{"formula": "Ba2ZnO2Cl2", "sg": "C2/m", "xc": "PBEsol", "cell volume V [Å³]": 318.3, "number of formula units Z": 2}
{"formula": "intermetallic CoNi2Cu", "sg": "Pmm2", "xc": "MACE-MPA-0 (machine-learned potential)", "cell volume V [Å³]": 44.80, "number of atoms in the cell": 4, "volume per atom [Å³]": 11.20}
{"formula": "Mg6SeTe5", "sg": "Cm", "xc": "PET-MAD-S 1.6 (machine-learned potential)", "cell volume V (Z = 2) [Å³]": 776.7}
{"formula": "rubidium silver bromide (Rb3AgBr4)", "sg": "Pm-3m", "xc": "PBEsol", "cell volume V [Å³]": 282.4, "number of formula units Z": 1, "volume per atom [Å³]": 35.30}
{"formula": "lanthanum zinc silicide (LaZnSi)", "sg": "P-6m2", "xc": "r2SCAN-L", "cell volume V (Z = 1) [Å³]": 67.27}
{"formula": "Ag2HgGeS4", "sg": "I-4", "xc": "optB88-vdW", "cell volume V [Å³]": 380.7, "number of formula units Z": 2}
{"formula": "needle-like SrHfSe3", "sg": "Pnma", "xc": "r2SCAN+rVV10", "cell volume V [Å³]": 521.2, "number of atoms in the cell": 20, "volume per atom [Å³]": 26.06}
{"formula": "Cd2Zn3SeTe4", "sg": "R3m", "xc": "PBEsol", "cell volume V (hexagonal axes) [Å³]": 876.4, "number of formula units Z": 3}
{"formula": "Rb2PdO2", "sg": "Cmc21", "xc": "SevenNet-0 (machine-learned potential)", "cell volume V [Å³]": 392.8, "number of atoms in the cell": 20}
{"formula": "titanium monoboride", "sg": "I4_1/amd", "xc": "MACE-MPA-0 (machine-learned potential)", "cell volume V (16 atoms) [Å³]": 167.8}
{"formula": "GeSb2S2Te2", "sg": "Imm2", "xc": "LDA", "cell volume V (Z = 2) [Å³]": 374.5, "volume per atom [Å³]": 26.75}
{"formula": "monoclinic AlNbO4", "sg": "C2/m", "xc": "r2SCAN", "cell volume V [Å³]": 282.2, "number of formula units Z": 4, "volume per atom [Å³]": 11.76}